MS-PBEl run on BaSiTe3 in P-1, No. 2 finished: average volume per atom = 40 Å^3/atom
r2SCAN+rVV10 run on Rb2La2PaS6 in C2/m, No. 12 finished: 5f orbital population per Pa atom (occupied states) = 1.8, centre of gravity of the occupied Pa 5f states with respect to the top of the valence band = -1.30 eV, 3p orbital population per S atom (occupied states) = 4.7, centre of gravity of the occupied S 3p states with respect to the top of the valence band = -3.33 eV
N12-SX run on Cs2NaMnH6 in P-3m1, No. 164, neutral H vacancy, periodic cell with 30 atoms finished: calculated energy gap between occupied and unoccupied states = 1.121 eV, net spin magnetisation per cell = 9 Bohr magnetons, largest on-site spin moment = 4.180 Bohr magnetons
HSE06 hybrid DFT run on ScWO4 in Cmmm, No. 65 finished: lowest optical-branch frequency at the BZ center (negative for an imaginary mode) = 118.1 cm-1